Simulation summary

Calculations on orthorhombic AgHoSe2 (space group #19) with r2SCAN meta-GGA (remark: signs depend on the cell's orientation) yield a d14 of -1.1 pC/N, a d25 of 1.5 pC/N and a d36 of 5.2 pC/N.

With r2SCAN meta-GGA, we obtain for monoclinic MgNa4Si2Se6 (space group #5) (remark: signs depend on the cell's orientation) a d34 of 1.8 pC/N and a d36 of -1.6 pC/N.

Calculations on orthorhombic Al4ZnS7 (space group #31) with r²SCAN+rVV10 and r²SCAN (remark: signs depend on the cell's orientation) yield a d15 of -1.8 pC/N, a d24 of -8.2 pC/N, a d31 of -0.5 pC/N, a d32 of -0.9 pC/N and a d33 of 2.9 pC/N.

With r2SCAN meta-GGA, we obtain for monoclinic BeZnS2 (space group #8) (remark: signs depend on the cell's orientation) a d31 of -0.1 pC/N, a d32 of 0.0 pC/N, a d33 of 0.0 pC/N and a d35 of -0.1 pC/N.

With r2SCAN meta-GGA, we obtain for cubic SnPtTe (space group #198) (remark: signs depend on the cell's orientation) a d14 of 1.7 pC/N.

With r2SCAN meta-GGA, we obtain for tetragonal MgCu2GeSe4 (space group #121) (remark: signs depend on the cell's orientation) a d14 of -1.9 pC/N and a d36 of -2.0 pC/N.

Calculations on cubic ordered Hg0.125Cd0.875Te (space group #216) with r²SCAN+rVV10 and r²SCAN (remark: signs depend on the cell's orientation) yield a d14 of -4.7 pC/N.

With r2SCAN meta-GGA, we obtain for rhombohedral ordered ZnSe0.5S0.5 (space group #160) (remark: signs depend on the cell's orientation) a d15 of -0.7 pC/N, a d22 of -0.4 pC/N, a d31 of -0.3 pC/N and a d33 of 0.8 pC/N.

Calculations on BaB2S4 (space group Cc) with r2SCAN meta-GGA (remark: signs depend on the cell's orientation) yield a d31 of 3.8 pC/N, a d32 of -7.2 pC/N, a d33 of 11.1 pC/N and a d35 of 21.9 pC/N.

Calculations on triclinic V3InO8 (space group #1) with r²SCAN+U and HSE06 (remark: signs depend on the cell's orientation) yield a d31 of 3.8 pC/N, a d32 of -1.2 pC/N, a d33 of -2.8 pC/N, a d34 of -3.0 pC/N, a d35 of -0.9 pC/N and a d36 of -0.4 pC/N.

With r2SCAN meta-GGA, we obtain for orthorhombic SnZnSr2S5 (space group #36) (remark: signs depend on the cell's orientation) a d15 of 6.0 pC/N, a d24 of -3.2 pC/N, a d31 of -1.6 pC/N, a d32 of -4.5 pC/N and a d33 of 18.8 pC/N.

With r²SCAN+rVV10 and r²SCAN, we obtain for hexagonal BaP (space group #189) (remark: signs depend on the cell's orientation) a d11 of -3.6 pC/N.

With r2SCAN meta-GGA, we obtain for monoclinic ZnSiAsP (space group #9) (remark: signs depend on the cell's orientation) a d11 of -0.6 pC/N, a d12 of 0.0 pC/N, a d13 of 0.2 pC/N, a d15 of 0.5 pC/N, a d24 of -0.5 pC/N and a d26 of 0.3 pC/N.

Calculations on BaMg2BiSb (space group P3m1) with r²SCAN+rVV10 and r²SCAN (remark: signs depend on the cell's orientation) yield a d15 of 0.3 pC/N, a d22 of 0.1 pC/N, a d31 of -0.1 pC/N and a d33 of 0.0 pC/N.

With r²SCAN+U and HSE06, we obtain for CsCrF4 (space group P-62m) (remark: signs depend on the cell's orientation) a d11 of -0.1 pC/N.

With r2SCAN meta-GGA, we obtain for tetragonal ordered In0.5Al0.5P (space group #122) (remark: signs depend on the cell's orientation) a d14 of 0.7 pC/N and a d36 of 0.2 pC/N.